formula, space group, case, method, remark, result
Cs(NH3)NH2, Pnma, "K on Cs's site, in equilibrium with the phases into which the crystal would decompose", r2SCAN with HSE06 band edges, -, ΔHf (EF = E_VBM + Eg/2) 0.23 eV
lithium nitridotungstate, P42/nmc, hole transport, r2SCAN+SOC, -, maximum power factor per unit relaxation time (PF/τ) at 300 K 13 ×10¹⁰ W/(m K² s); maximum power factor per unit relaxation time (PF/τ) at 600 K 31 ×10¹⁰ W/(m K² s); maximum power factor per unit relaxation time (PF/τ) at 900 K 43 ×10¹⁰ W/(m K² s)
In2GaBAs4, Pmm2, -, r²SCAN, -, formation enthalpy -0.2 eV/atom
crystalline HfAlN2 on amorphous Al2O3 with 4.5 O/nm² between them, -, -, r2SCAN with HSE06 band edges, a learned potential made the glass; doubtful, EF − Ev at the interface 4.898 eV
aluminum nitride, -, defect pair of a H interstitial and Al-site Li, r²SCAN, -, (+1/0) donor level above the valence band 0.09 eV; (0/-1) acceptor level above the valence band 0.59 eV; (-1/-3) transition level above the valence band 4.40 eV
Ba2PuAmO6, Fm-3m, -, r²SCAN, -, n-type DOS effective mass 12 m₀; effective density of states at the conduction band edge at 300 K 1e+21 cm⁻³; energy of the next same-spin conduction band above the lowest conduction band 0.00 eV; hole density-of-states effective mass 36 m₀; effective valence band density of states (300 K) 5.4e+21 cm⁻³; energy separation to the next valence band of the same spin 0.24 eV
Y2NiAuAl4, Amm2, -, r²SCAN, -, elastic constant C11 157 GPa; elastic constant C12 96.6 GPa; elastic constant C13 37.5 GPa; elastic constant C22 187 GPa; elastic constant C23 70.4 GPa; elastic constant C33 149 GPa
CaZrPd6, P4/mmm, -, r²SCAN, -, absolute value of eQV_zz/h at the zirconium nucleus 2.00 MHz; highest nuclear quadrupole resonance frequency of zirconium 0.600 MHz
α-platinum dioxide, P63mc, -, HSE06+D3, -, cell volume per atom 11 Å³ per atom
YMg2Ni9, R-3m, -, r²SCAN, without LO-TO splitting, highest-frequency Γ mode without LO–TO splitting 337 cm⁻¹
Ga8SbAs7, F-43m, -, GW (G0W0@r2SCAN), -, quasiparticle renormalization factor Z at the VBM 0.76; quasiparticle renormalization factor Z at the CBM 0.77; bandgap calculated with spin–orbit coupling (SOC) 0.84 eV
C14H20Co3N22O10, P-1, -, r2SCAN+rVV10, -, average Bader charge of Co 1.40 e; average Bader charge of C 0.98 e; average Bader charge of O -1.25 e; average Bader charge of N -0.40 e; average Bader charge of H 0.17 e